r2SCAN shifted to the HSE06 gap run on tetragonal GaZrSbO₆ (space group P4₂nm) finished: n_o(589 nm) = 1.98, real part of the refractive index for E ∥ c at 589 nm = 2.09
DFT (r2SCAN) run on hexagonal Zn₃Ga₃Al (space group P6₃/m) finished: absorptive part of the interband relative permittivity at 0.5 eV = 372, absorptive part of the interband relative permittivity at 0.75 eV = 158, absorptive part of the interband relative permittivity at 1 eV = 77, absorptive part of the interband relative permittivity at 1.25 eV = 41, absorptive part of the interband relative permittivity at 1.5 eV = 24, absorptive part of the interband relative permittivity at 2 eV = 10
optB88-vdW run on Mo2Nb2CN3 (space group Pmm2) finished: near-Fermi-level density of states (DOS, window half-width ≈ 0.2 eV) = 0.274 states/eV per atom
DFT (r2SCAN) run on orthorhombic Y₂RhAu (space group Amm2) finished: spectral reflectance R(λ) at 450 nm = 53 %, spectral reflectance R(λ) at 550 nm = 50 %, spectral reflectance R(λ) at 633 nm = 54 %, spectral reflectance R(λ) at 650 nm = 54 %
hybrid DFT (HSE06) run on Zn2AlCr3S8 (space group R-3m) finished: electronic contribution to the dielectric constant = 6.99, refractive index (RI) = 2.64, birefringence = 0.078, reflectance in the transparent region below the gap = 0.204, electronic polarizability volume = 39.8 Å³ per formula unit
r2SCAN+rVV10 with HSE06 band edges run on trigonal PtSe₂(0001) contact to t-ZrO₂(101) (remark: this method failed a lab check: a barrier's change between two metals on one substrate) finished: Schottky barrier Φ_n = 2.83 eV, Schottky barrier Φ_p = 2.86 eV
r2SCAN+rVV10 with HSE06 band edges run on orthorhombic HgCdS₂ (space group Pmn2₁), antisite S on the Hg sublattice, in the growth that favours it most (remark: further charges may be stable) finished: defect formation energy at mid-gap = 1.61 eV
DFT (r2SCAN) run on ZnO(0001) with a WP₂ overlayer finished: specific interface energy γ_i = 1.58 J/m^2
DFT (r2SCAN) run on orthorhombic Ca₂ZnAs₂ (space group Cmc2₁) finished: largest linear electro-optic coefficient = 1.08 pm/V, largest EO figure of merit n³r = 29.8 pm/V, highest n³r normalized by the relative permittivity in the field direction = 1.79 pm/V
B3LYP run on triclinic Ca₁₅PtSn₁₆O₄₈ (space group P1) finished: total magnetic moment per atom = 0.00 Bohr magnetons per atom
r2SCAN+rVV10 run on Fr4AmO4 (space group C2/m) finished: average atomic basin volume of francium from Bader analysis = 37.7 Å3, average atomic basin volume of americium from Bader analysis = 17.1 Å3, average atomic basin volume of oxygen from Bader analysis = 15.9 Å3
BEEF-vdW run on rhombohedral Y₈Sb₃PTe₄ (space group R3̄m), substitutional Bi impurity at the Sb site, 1 in 6 (remark: doubtful: it includes the strain energy of another functional's geometry) finished: ΔE_sub = 0.73 eV
r2SCAN+rVV10 with HSE06 band edges run on trigonal SrSb₂O₆(101̄1)/anosovite-type Ta₃N₅(001) heterojunction, fit 2 finished: valence band offset of SrSb₂O₆ with respect to Ta₃N₅ = -2.76 eV, conduction band offset of SrSb₂O₆ with respect to Ta₃N₅ = -0.137 eV
Eliashberg theory (on r2SCAN's linear response, with PBEsol's spin-orbit correction) run on tetragonal Lu₃NbOs₄ (space group P4/mmm), spin-orbit: if heavy finished: T_c (iso. Eliashberg, r2SCAN, incl. any SOC correction) = 0.0 K, anisotropic Eliashberg Tc with the r2SCAN functional (incl. SOC correction, if any) = 0.6 K, EPC constant λ (r2SCAN, SOC-corrected where applicable) = 0.34, logarithmic average phonon frequency ω_log in r2SCAN, including any spin-orbit correction = 13.4 meV, Sommerfeld constant from r2SCAN with any spin-orbit coupling correction included = 14.32 mJ/(mol K²), λ⟨ω²⟩ = 73 meV²
HSE06+SOC run on monoclinic silver plumbite (space group C2/c), negative charge carriers (e⁻) finished: 600 K Seebeck coefficient when doped to 1e+18 carriers per cubic centimeter = -513 μV K⁻¹, 600 K Seebeck coefficient when doped to 1e+19 carriers per cubic centimeter = -317 μV K⁻¹, 600 K Seebeck coefficient when doped to 1e+20 carriers per cubic centimeter = -141 μV K⁻¹, 600 K Seebeck coefficient when doped to 1e+21 carriers per cubic centimeter = -59 μV K⁻¹
HSE06+SOC run on In0.25Ga0.75As/InP on InP(110) finished: conduction band offset of InP with respect to In₀.₂₅Ga₀.₇₅As = 0.329 eV, valence band offset of In₀.₂₅Ga₀.₇₅As with respect to InP = 0.523 eV, calculated E_g(In₀.₂₅Ga₀.₇₅As) = 0.532 eV, calculated E_g(InP) = 1.384 eV